## BeHgZnSe$_3$ [Imm2]
DFT (PBEsol) results
conventional cell volume: 267.5 Å³
number of formula units Z: 2

## Sn2OF2 [C2/m]
r²SCAN+rVV10 results
conventional cell volume: 360.8 Å³
number of atoms in the cell: 20

## L12 NbRh$_3$
DFT (PBEsol) results
conventional cell volume: 56.86 Å³
number of atoms in the cell: 4

## CoIr5Al6 [Cmmm]
DFT (r2SCAN) results
conventional cell volume: 315.8 Å³
number of atoms in the cell: 24

## AlTe [R$\bar{3}$m]
r²SCAN+D3(BJ) results
conventional cell volume (hexagonal axes): 376.0 Å³
number of atoms in the cell: 12
volume per atom: 31.33 Å³

## RbLuCdF$_6$ [Imma]
DFT (r2SCAN) results
conventional cell volume (36 atoms): 738.4 Å³

## PtZr [Pm$\bar{3}$m]
MACE-MPA-0 (machine-learned potential) results
conventional cell volume: 37.99 Å³
number of atoms in the cell: 2

## Ca5Pd4Ag [P4/mmm]
DFT (PBEsol) results
conventional cell volume: 215.2 Å³
number of formula units Z: 1
volume per atom: 21.52 Å³

## Ti$_2$WAl$_3$ [R$\bar{3}$m]
r²SCAN+SOC results
conventional cell volume (hexagonal axes): 291.0 Å³
number of atoms in the cell: 18

## Al$_5$GeSe$_4$ [P$\bar{3}$m1]
DFT (r2SCAN) results
conventional cell volume (Z = 2): 510.2 Å³

## Ta$_5$Mn$_4$Ru [P4/mmm]
DFT (r2SCAN) results
conventional cell volume: 144.3 Å³
number of atoms in the cell: 10

## NaCl-type ScP
DFT (PBEsol) results
conventional cell volume: 144.7 Å³
number of atoms in the cell: 8

## Cs2CaZn2Se2S2 [C2/m]
DFT (PBEsol) results
conventional cell volume (18 atoms): 486.9 Å³

## InPS [C2/m]
rev-vdW-DF2 results
conventional cell volume: 298.5 Å³
number of formula units Z: 4

## CaMoO$_4$ [P4/nbm]
DFT (r2SCAN) results
conventional cell volume (12 atoms): 154.3 Å³

## V$_3$MoO$_6$ [R3]
DFT (PBEsol) results
conventional cell volume (hexagonal axes): 290.2 Å³
number of atoms in the cell: 30
volume per atom: 9.675 Å³

## TiOF2 [P4/mmm]
optB86b-vdW results
conventional cell volume: 56.40 Å³
number of atoms in the cell: 4

## Zn$_2$SnSiO$_6$ [R3]
DFT (r2SCAN) results
conventional cell volume (hexagonal axes, 30 atoms): 295.1 Å³
volume per atom: 9.836 Å³

## TiNb [Cmmm]
DFT (PBE) results
conventional cell volume: 70.36 Å³
number of atoms in the cell: 4

## Ba$_7$Ru$_4$O$_{15}$Br$_2$ [R$\bar{3}$m]
DFT (r2SCAN) results
conventional cell volume (hexagonal axes): 1551 Å³
number of atoms in the cell: 84

## La$_{10}$Si$_3$Sb$_3$ [P$\bar{6}$2m]
DFT (r2SCAN) results
conventional cell volume: 509.0 Å³
number of formula units Z: 1
volume per atom: 31.81 Å³

## CrWF$_6$ [C2/m]
r²SCAN+U results
conventional cell volume: 223.2 Å³
number of atoms in the cell: 16

## NiRuP [F$\bar{4}$3m]
DFT (r2SCAN) results
conventional cell volume (Z = 4): 152.8 Å³

## TiAuIn$_2$ [P4/mmm]
hybrid DFT (HSE06) results
conventional cell volume (Z = 1): 76.43 Å³

## NbP [P-6m2]
DFT (PBEsol) results
conventional cell volume (Z = 1): 31.14 Å³

## LiIn [Fd$\bar{3}$m]
BLYP results
conventional cell volume: 349.3 Å³
number of formula units Z: 8

## Zr2Ta2C3As [P63/mmc]
DFT (PBEsol) results
conventional cell volume (Z = 2): 212.5 Å³

## Ca4AgAu2Bi [R-3m]
PET-OMat-S (machine-learned potential) results
conventional cell volume (hexagonal axes, 24 atoms): 641.1 Å³

## WMoO6 [Amm2]
CHGNet 0.3.0 (machine-learned potential) results
conventional cell volume (16 atoms): 233.1 Å³
volume per atom: 14.57 Å³

## Ca$_4$Se$_3$ [R$\bar{3}$m]
optPBE-vdW results
conventional cell volume (hexagonal axes, Z = 3): 614.8 Å³

## BeVSi$_2$O$_6$ [C2/c]
r²SCAN+U results
conventional cell volume (40 atoms): 418.8 Å³

## ZrZnGa2 [P4/mmm]
hybrid DFT (HSE06) results
conventional cell volume: 66.61 Å³
number of atoms in the cell: 4
volume per atom: 16.65 Å³